{"formula": "LuSbTe3", "sg": "R-3m", "xc": "r2SCAN+rVV10", "bulk modulus [GPa]": 28}